DFT results

w-BN in P63mc / PW91 / unit-cell volume (4 atoms): 24.08 Å³
SrCaZn₂O₄ in Pmn2₁, no. 31 / DFT (PBEsol) / unit cell volume: 202.8 Å³ / number of formula units Z: 2 / volume per atom: 12.67 Å³
Ba2BiTaO6 in Amm2 / DFT (PBEsol) / unit cell volume (Z = 2): 332.2 Å³ / volume per atom: 16.61 Å³
orthorhombic InVO₄ / DFT (PBEsol) / unit cell volume: 323.9 Å³ / number of formula units Z: 4
TiFe2Co5 in I4/mmm / EAM (force field) / unit cell volume: 189.7 Å³ / number of formula units Z: 2 / volume per atom: 11.86 Å³
InGa2P2Sb in Cm / SCAN+rVV10 / unit-cell volume: 291.9 Å³ / number of formula units Z: 2
Li₄P₂S₆ in P3̄1m, no. 162 / r²SCAN+rVV10 / unit cell volume (Z = 1): 207.0 Å³
RbBrF₆ in R3̄, no. 148 / r2SCAN meta-GGA / unit cell volume (hexagonal axes): 383.0 Å³ / number of formula units Z: 3
NaAgNb₂O₆ in R3, no. 146 / MACE-MPA-0 (machine-learned potential) / volume of the conventional unit cell (hexagonal axes, 30 atoms): 381.6 Å³
LuCu₂GaS₄ in I4̄, no. 82 / PET-OMat-S (machine-learned potential) / unit cell volume (16 atoms): 332.8 Å³
LaNI in C2/m / r²SCAN+rVV10 / unit cell volume (12 atoms): 317.6 Å³
Be₂P₂O₇ in Pnma, no. 62 / r2SCAN meta-GGA / volume of the unit cell: 485.8 Å³ / number of atoms in the cell: 44
IrNi₃Cu₂ in P3̄m1, no. 164 / PET-OMat-S (machine-learned potential) / unit cell volume (Z = 2): 141.6 Å³ / volume per atom: 11.80 Å³
Ti4Mo in R-3m / PET-OMat-S (machine-learned potential) / unit cell volume (hexagonal axes): 250.8 Å³ / number of formula units Z: 3 / volume per atom: 16.72 Å³
Ti₃N₂S in P4/nmm, no. 129 / r2SCAN meta-GGA / cell volume V: 141.0 Å³ / number of atoms in the cell: 12
InAl2As3 in P3m1 / GFN1-xTB (tight binding) / unit-cell volume (Z = 1): 138.8 Å³
HfZrTiSe₆ in P312, no. 149 / DFT-LDA / volume of the conventional unit cell (Z = 1): 198.2 Å³ / volume per atom: 22.03 Å³
Ca₂SnGe in Amm2, no. 38 / DFT (PBE) / unit cell volume: 224.0 Å³ / number of formula units Z: 2
CuAl₅ in C2/m, no. 12 / HSE06 hybrid DFT / conventional cell volume (12 atoms): 186.3 Å³ / volume per atom: 15.53 Å³
Sn₂BiSb₃Te₈ in Pm, no. 6 / MACE-MPA-0 (machine-learned potential) / cell volume V: 456.1 Å³ / number of atoms in the cell: 14
InGa2S3 in C2/m / r²SCAN+D3(BJ) / unit cell volume: 556.8 Å³ / number of formula units Z: 4
NiCuAl2 in P4/mmm / MACE-MPA-0 (machine-learned potential) / volume of the unit cell: 49.95 Å³ / number of atoms in the cell: 4
(NH₄)₆Sb₄(SO₄)₃F₁₂ in P3, no. 143 / r²SCAN0 / unit-cell volume: 1867 Å³ / number of formula units Z: 3
Ga₄AlN₅ in C2/m, no. 12 / DFT (PBE) / unit cell volume: 189.8 Å³ / number of formula units Z: 2